DFT results

Calculations on ζ-Fe2N-type ditungsten carbide with r2SCAN+SOC yield a unit cell volume (Z = 4) of 149.2 Å³.

Calculations on orthorhombic Ge<sub>4</sub>NbTi<sub>2</sub>Zr<sub>3</sub> (Amm2, #38) with PBEsol yield a unit cell volume (20 atoms) of 349.2 Å³.